HSE06 + spin-orbit coupling run on Al0.8125Ga0.1875N/Al0.5Ga0.5N, (0001) orientation, at the in-plane lattice constant of GaN (remark: this method failed a lab check: barrier for holes) finished: VBO (Al0.8125Ga0.1875N − Al0.5Ga0.5N) = -0.134 eV